First-principles data

RhMgCa<sub>2</sub>O<sub>6</sub> in R-3, No. 148 by HSE06 hybrid DFT (remark: not the ground state) -> net magnetic moment μ 0.10 Bohr magnetons per atom
Au2HfAl in Fm-3m by vdW-DF-cx -> E<sub>f</sub> -0.54 eV per atom
Co3Sb4O6F6 in R3, (10-11) surface, ending in F (out of OF) over F, from the bulk band edges by r2SCAN+U -> surface electron affinity χ 3.73 eV
bismuth arsenide (BiAs) in R3m, No. 160 by r2SCAN+rVV10 -> R(450 nm) 77 %, R(550 nm) 72 %, R(633 nm) 68 %, R(650 nm) 67 %
gallium monoarsenide (GaAs), Si-As pair (Si<sub>Ga</sub>–As<sub>Ga</sub>) by HSE06 hybrid DFT (remark: the host may rearrange around As_Ga–Si_Ga(-1); at or just beyond a band edge in HSE06) -> (+/-) defect level above the top of the valence band 1.35 eV, (+/-) defect level below the bottom of the conduction band 0.00 eV
WAlO<sub>4</sub> in C2/m, No. 12, (2 0 -1) slab, top layer O, then O and Al, from the bulk band edges by HSE06 hybrid DFT -> surface electron affinity χ 5.35 eV
Ta<sub>0.722</sub>Nb<sub>0.278</sub>Ge<sub>2</sub> in P6<sub>2</sub>22, No. 180, random alloy by r2SCAN meta-GGA -> E<sub>mix</sub> -0.6 meV/atom, ΔH<sub>mix</sub>/[x(1 − x)] -0.010 eV per shared site, D<sub>calc</sub> 10.4 g/cm^3, relative excess volume V^E/V<sub>Vegard</sub> 0.0 %
C<sub>30</sub>H<sub>48</sub>O<sub>2</sub> in P-1, No. 2 by r2SCAN+rVV10 -> E<sub>f</sub> -0.18 eV per atom
alpha-phosphorus(V) nitride in C2/c, No. 15 by r2SCAN meta-GGA -> E<sub>f</sub> -0.42 eV per atom [lab value: P3N5 (phase not stated): formation enthalpy = -71.4 kcal/mol, or -0.387 eV/atom (relative to white phosphorus)]
AgNa<sub>2</sub>ICl<sub>6</sub> in P1, No. 1 by HSE06 hybrid DFT -> computed minimum direct band gap 1.82 eV, computed SOC-corrected band gap 1.73 eV, computed E<sub>g</sub>^dir (with SOC) 1.75 eV
hexagonal LaGa<sub>2</sub>(0001) on α-Al(111), fit 2 by r2SCAN+rVV10 -> work of separation per unit area 2.13 J/m2, d<sub>min</sub> (film–substrate) 3.07 Å, Φ(LaGa<sub>2</sub>) − Φ(Al) -0.707 eV
AlGa<sub>5</sub>Ti<sub>4</sub> in P4/m, No. 83 by r2SCAN meta-GGA -> average interband dielectric loss factor ε″ over the 800–2500 nm band 31
Hf2Nb2In in I4/mmm by r2SCAN meta-GGA -> computed band gap 0.00 eV
SrBa<sub>2</sub>SeO<sub>6</sub> in Fm-3m, No. 225, electrons by HSE06 + SOC -> peak relaxation-time-normalized power factor at room temperature 7.3 ×10¹⁰ W/(m K² s), peak relaxation-time-normalized power factor at 600 K 23 ×10¹⁰ W/(m K² s), peak relaxation-time-normalized power factor at 900 K 40 ×10¹⁰ W/(m K² s)
Pd<sub>8</sub>Ca<sub>3</sub>Ba in P3m1, No. 156 by r2SCAN meta-GGA -> average interband dielectric loss factor ε″ over the 800–2500 nm band 32
P63mc MoN(10-10) on F-43m SiGe(110) by r2SCAN+rVV10 with HSE06 band edges (remark: this method failed a lab check: a barrier's change between two metals on one substrate) -> Schottky barrier Φ<sub>n</sub> 0.56 eV, Schottky barrier Φ<sub>p</sub> 0.45 eV
C<sub>16</sub>H<sub>20</sub>Cl<sub>2</sub>CuN<sub>4</sub>O<sub>10</sub> in P-1, No. 2 by r2SCAN+rVV10 -> stiffness coefficient c<sub>11</sub> 28.3 GPa, stiffness coefficient c<sub>12</sub> 10.5 GPa, stiffness coefficient c<sub>13</sub> 9.4 GPa, stiffness coefficient c<sub>22</sub> 38.0 GPa, stiffness coefficient c<sub>23</sub> 10.5 GPa, stiffness coefficient c<sub>33</sub> 36.3 GPa
germanium disulphide (GeS<sub>2</sub>) in I-42d, No. 122 by r2SCAN meta-GGA -> heat capacity per unit mass at room temperature 0.483 kJ/(kg K)
SnAgPr in P6<sub>3</sub>mc, No. 186, holes by HSE06 hybrid DFT -> thermoelectric power (TEP) at 900 K with doping of 1e+18 per cubic centimetre -27 μV/K, thermoelectric power (TEP) at 900 K with doping of 1e+19 per cubic centimetre -26 μV/K, thermoelectric power (TEP) at 900 K with doping of 1e+20 per cubic centimetre -21 μV/K, thermoelectric power (TEP) at 900 K with doping of 1e+21 per cubic centimetre 36 μV/K
monazite-type BiPO4 in P21/c, Sn on Bi's site by r2SCAN with HSE06 band edges -> (+/-) defect level above the top of the valence band 2.49 eV, (+/-) defect level below the bottom of the conduction band 2.84 eV
Rh<sub>3</sub>CrLa<sub>2</sub>As<sub>4</sub> in P-4m2, No. 115 by r2SCAN meta-GGA -> cell volume per atom 18.9 Å^3/atom
rock-salt YbSe in Fm-3m by revTPSS -> E<sub>f</sub> -2.07 eV per atom [lab value: formation enthalpy = -443.9 kJ/mol (298 K, mean of second and third law, EuSe thermal functions used, Knudsen weight loss)]
Al<sub>4</sub>Pt<sub>3</sub>PdLa<sub>2</sub> in P-4m2, No. 115 by r2SCAN meta-GGA -> real part of the dielectric function at 633 nm -7.2, ε″(633 nm) 12
Zn2Sb3As in P21/c, temperature: 600, bands: hse06, carriers: holes, doping: 19 by strained cells' stresses (r2SCAN) -> longitudinal modulus M passed to AMSET 82 GPa